Calculated properties

evGW0@PBEsol run on Ag4TiSe4 in I-42m, #121 finished: computed largest spacing between adjacent energy levels near the Fermi level = 1.608 eV, computed ε(lowest unoccupied) − ε(highest occupied) = 1.608 eV
hybrid DFT (HSE06) run on CsB3H8 in Cmcm, neutral H vacancy (site 2 of 3), 72-atom cell finished: computed largest spacing between adjacent energy levels near the Fermi level = 2.576 eV, computed ε(lowest unoccupied) − ε(highest occupied) = 2.358 eV, net μ_spin per cell = 1 Bohr magnetons, largest local spin magnetic moment μ_spin = 0.100 Bohr magnetons
r2SCAN+D4 run on Cs3K2AuAs2 in R-3m, neutral Au-on-As antisite, 32-atom cell finished: computed largest spacing between adjacent energy levels near the Fermi level = 0.591 eV, computed ε(lowest unoccupied) − ε(highest occupied) = 0.351 eV
hybrid DFT (HSE06) run on FeAs4 in C2/m, #12, S atom occupying an As lattice site (next to 3 As and 1 Fe), 1 in 24 finished: computed largest spacing between adjacent energy levels near the Fermi level = 0.281 eV, computed ε(lowest unoccupied) − ε(highest occupied) = 0.000 eV
hybrid DFT (HSE06) run on InSiTe3 in P-31m, #162, Ru atom occupying a Te lattice site, 5.56% Ru finished: computed largest spacing between adjacent energy levels near the Fermi level = 0.354 eV, computed ε(lowest unoccupied) − ε(highest occupied) = 0.000 eV
DFT-PBEsol run on zinc telluride in P6422, #181 finished: computed largest spacing between adjacent energy levels near the Fermi level = 0.453 eV, computed ε(lowest unoccupied) − ε(highest occupied) = 0.453 eV [expt.: ZnTe (phase not stated): band gap = 2.26 eV (300 K, direct; zincblende and wurtzite not distinguished)]
rev-vdW-DF2 run on ZrTeS4 in Pmn21, #31, As atom occupying a S lattice site (site 1 of 4), 1 in 16 finished: computed largest spacing between adjacent energy levels near the Fermi level = 0.742 eV, computed ε(lowest unoccupied) − ε(highest occupied) = 0.000 eV
hybrid DFT (HSE06) run on MgZn5O6 in P-4m2, #115, Ni atom occupying a Zn lattice site (site 1 of 3), 1 in 20 finished: computed largest spacing between adjacent energy levels near the Fermi level = 2.137 eV, computed ε(lowest unoccupied) − ε(highest occupied) = 2.137 eV, net μ_spin per cell = 2 Bohr magnetons, largest local spin magnetic moment μ_spin = 1.722 Bohr magnetons
hybrid DFT (HSE06) run on ZrSn3Se8 in P-1, #2 finished: computed largest spacing between adjacent energy levels near the Fermi level = 0.370 eV, computed ε(lowest unoccupied) − ε(highest occupied) = 0.370 eV
DFT (LDA) run on Cs3CuF6 in P-1, neutral F vacancy (site 3 of 3), 30-atom cell finished: computed largest spacing between adjacent energy levels near the Fermi level = 2.391 eV, computed ε(lowest unoccupied) − ε(highest occupied) = 0.069 eV
hybrid DFT (HSE06) run on WMoSeTe3 in Pmm2, #25, Sb atom occupying a Te lattice site (site 1 of 3), 1 in 12 finished: computed largest spacing between adjacent energy levels near the Fermi level = 0.779 eV, computed ε(lowest unoccupied) − ε(highest occupied) = 0.000 eV
hybrid DFT (HSE06) run on chalcopyrite copper indium sulfide, B atom occupying a Cu lattice site, 1 in 8 finished: computed largest spacing between adjacent energy levels near the Fermi level = 0.750 eV, computed ε(lowest unoccupied) − ε(highest occupied) = 0.000 eV [expt.: undoped CuInS2 (tetragonal, I-42d): band gap = 1.5 eV (direct)]